Computed values

At the DFT (r2SCAN) level, tetragonal lanthanum cobalt ruthenium silicide La4Co3RuSi4 (P-4m2) shows a normalized volume derivative of the magnetic moment, (V/M)(dM/dV) of 0.55.
At the r2SCAN+SOC level, orthorhombic ordered Rb0.4Li0.6Cl (Immm) shows a valence-band spin-splitting energy of 0.00 meV, a valence-band spin-splitting coefficient α of 0.00 eV Å, a CB spin splitting of 0.00 meV and a spin-splitting parameter α of the conduction band of 0.00 eV Å.
According to rVV10, 1T-SnSe2 (P-3m1) (remark: doubtful: it relaxed to a cell whose proportions differ from the given one's by over 8%) has a minimum optical phonon frequency ω_min at the Γ point (imaginary modes negative) of 117.8 cm-1.
At the DFT (r2SCAN) level, orthorhombic cesium rubidium gold oxide Cs3Rb4Au5O2 (Immm) shows an O quadrupolar coupling constant C_Q (absolute value) of 6.61 MHz and an O NQR frequency ν_NQR (highest line) of 1.97 MHz.
According to DFT (r2SCAN), the (101) surface plane of tetragonal SrCu2GeSi (I4mm) (terminated by half a layer of Sr, with Cu and Ge beneath and, on the other side, terminated by half a layer of Sr, with Cu and Si beneath) has a mean surface excess energy per unit area of 1.10 J/m2 and a mean tensile surface stress averaged over in-plane directions of 1.1 N/m.
According to r2SCAN+rVV10, rhombohedral Ag5Br4F (R3m) has an effective mass of electrons in the (001) plane of 0.35 mₑ and a m_e*[001] of 0.26 mₑ.
According to r2SCAN+SOC, electrons in the conduction band of rhombohedral bismuth indium sulfide BiInS2 (R-3m) (remark: The undoped crystal's own electrons and holes change the coefficient by 10 μV/K or more up to 10²¹ per cm³ at 300 K, up to 10²¹ at 600 K and up to 10²¹ at 900 K, and the second set's often at heavier doping and lower temperature too. Those values hang on the overlap, and on giving electrons and holes the same relaxation time. r2SCAN can close a real gap. HSE06 gives these bands no gap) has a thermopower at 300 K for a doping level of 1e+20 cm⁻³ of -1 μV/K and a thermopower at 300 K for a doping level of 1e+21 cm⁻³ of -1 μV/K.
According to HSE06+SOC, electrons in the conduction band of monoclinic LiYSiO4 (P2_1/c) has a thermopower at 600 K for a doping level of 1e+18 cm⁻³ of -514 μV/K, a thermopower at 600 K for a doping level of 1e+19 cm⁻³ of -318 μV/K and a thermopower at 600 K for a doping level of 1e+20 cm⁻³ of -140 μV/K.
At the DFT (r2SCAN) level, tetragonal NbV2W intermetallic (P4/mmm) shows a 450 nm reflectance of 57 %, a 550 nm reflectance of 57 %, a 633 nm reflectance of 56 % and a 650 nm reflectance of 56 %.
At the r2SCAN+rVV10 level, rhombohedral thallium cerium hafnium sulfide Tl3Ce3HfS8 (R-3m) shows a conduction-band effective mass of 0.80 mₑ.
At the r2SCAN+U level, orthorhombic chromous orthosilicate (Cr2SiO4) (Fddd) (at 600 K) shows a frequency below which phonons contribute 50% of κ_L of 91 cm-1 and a frequency below which phonons contribute 90% of κ_L of 224 cm-1.
According to rVV10, triclinic CsVOBr3Cl (P1) has a bulk elastic modulus of 13 GPa.
At the DFT (r2SCAN) level, monoclinic francium gadolinium copper sulfide Fr2Gd4Cu4S9 (C2/m) shows a T_CW of -16 K.
At the r2SCAN+U level, monoclinic SrCo(PO4)2 (C2/m) shows a T_N of 11 K, a mean-field critical temperature of 31 K and a T_CW of -54 K.
At the r2SCAN+rVV10 level, a face-centered cubic Ag(111)/orthorhombic ScAlN2(110) [wurtzite (10-10)] stack, fit 4 (remark: this method failed a lab check: work of separation) shows an interface separation energy of 1.36 J/m2.
At the r2SCAN+rVV10 level, orthorhombic silver aluminum telluride AgAl4Te7 (Pmn2_1) shows a V_zz(Ag) of 13.9 ×10²¹ V/m² and a η_Q(Ag) of 0.21.
According to DFT (r2SCAN), tetragonal SrGe2P2 (P4_2mc) has an optical dielectric constant of 10.5, an ionic dielectric constant ε_ion of 8.98, a refraction index of 3.24, a birefringence of 0.194, a reflectance R (hν < E_g) of 0.279 and a clamped-ion polarisability of 21.4 Å³ per formula unit.
At the r2SCAN+rVV10 level, monoclinic ytterbium bismuth oxide YbBi2O4 (P2_1/m) shows an Yb magnetic moment of 0.57 Bohr magnetons.
According to r2SCAN+U+rVV10, orthorhombic molybdenum(V) fluoride (MoF5) (Pbcm) has a stiffness coefficient c11 of 19.4 GPa, a stiffness coefficient c12 of 10.0 GPa, a stiffness coefficient c13 of 11.1 GPa, a stiffness coefficient c22 of 21.7 GPa, a stiffness coefficient c23 of 12.7 GPa and a stiffness coefficient c33 of 36.7 GPa.
According to r2SCAN+U, La2CoFeO6 (R-3) has a La-projected mean phonon frequency of 128 cm-1, a Co-projected mean phonon frequency of 325 cm-1, a Fe-projected mean phonon frequency of 268 cm-1 and an O-projected mean phonon frequency of 397 cm-1.
According to PET-MAD-S 1.6 (machine-learned potential), hexagonal In3PAs2 (P6_3mc) has a minimum optical phonon frequency ω_min at the Γ point (imaginary modes negative) of 28.49 cm-1, a lattice thermal conductivity (κ_xx + κ_yy + κ_zz)/3 at 300 K of 23.48 W/(m·K), a κ_L perpendicular to c at 300 K of 24.48 W/(m·K), a lattice contribution to the c-axis thermal conductivity at 300 K of 21.47 W/(m·K) and an average lattice thermal conductivity of the isotopically pure crystal at 300 K of 23.52 W/(m·K).
At the DFT (r2SCAN) level, the (332) surface of Nb4NiGe (I422) (no spin) shows a surface energy γ of 2.43 J/m2.
According to r2SCAN+rVV10, Cd(0001)/LaOBr(001) (matlockite structure) (remark: this method failed a lab check: a work of adhesion's change between two substrates) has a work of interfacial separation per unit area of 0.29 J/m2, an effective work of adhesion min(W_sep, 2γ_metal) of 0.29 J/m2 and an equilibrium contact angle of 112 °.
At the DFT (r2SCAN) level, wurtzite boron monophosphide shows a one-dimensional root-mean-square displacement of boron at 0 K of 5.1 pm, a one-dimensional root-mean-square displacement of boron at 300 K of 6.0 pm, a one-dimensional root-mean-square displacement of phosphorus at 0 K of 3.9 pm and a one-dimensional root-mean-square displacement of phosphorus at 300 K of 5.2 pm.
At the DFT (r2SCAN) level, trigonal lithium palladium rhodium fluoride LiPdRhF6 (P-31c) shows a mean Bader charge on lithium atoms of 0.92 e, a mean Bader charge on palladium atoms of 1.36 e, a mean Bader charge on rhodium atoms of 1.69 e and a mean Bader charge on fluorine atoms of -0.66 e.
According to r2SCAN+rVV10 shifted to the HSE06 gap, monoclinic Rb2TiI4Cl2 (C2/m) has a refractive index extrapolated to infinite wavelength of 2.23, an optical dielectric constant of 4.96, a refractive index at a wavelength of 589 nm of 3.31, a zero-frequency electronic birefringence Δn(0) of 0.230, a birefringence at a wavelength of 589 nm of 1.946 and a lowest photon energy with direct absorption coefficient α_dir ≥ 1 μm⁻¹ of 2.00 eV.
According to r2SCAN+U, NiPd2F9 (P321) (remark: has imaginary modes) has a frequency of the most unstable phonon mode of -84 cm-1.
At the r2SCAN+rVV10 level, BiSc5Te4 (Immm) shows a G-modulus of 35.2 GPa, an elastic modulus of 90.1 GPa, a Poisson ratio (ν) of 0.28, a density ρ of 6.16 g cm⁻³, a bulk modulus of 68.9 GPa and a universal anisotropy index (5G_V/G_R + K_V/K_R − 6) of 2.3.
At the DFT-PBEsol level, rhombohedral BaMgAg2 intermetallic (R-3m) shows a bulk elastic modulus of 36 GPa.
At the hybrid DFT (HSE06) level, Eu(OH)Br·2H2O (P4/nmm) shows a calculated smallest direct band-gap energy E_g,dir of 3.39 eV.
At the DFT (r2SCAN) level, rhombohedral Nb2V3Mo intermetallic (R-3m) shows a Drude plasma frequency of 3.24 eV, a Fermi velocity v_F (rms) of 3.77 ×10⁵ m/s, a ρλ of 20.3 ×10⁻¹⁶ Ω m², a smallest principal plasma frequency of 2.94 eV, an ω_p,max of 3.78 eV and a ρ × λ (best axis) of 16.8 ×10⁻¹⁶ Ω m².
According to hybrid DFT (HSE06), rhombohedral W3TeSe5 (R3m) has a calculated smallest direct band-gap energy E_g,dir of 1.45 eV and a calculated band gap in the presence of spin-orbit coupling of 1.12 eV.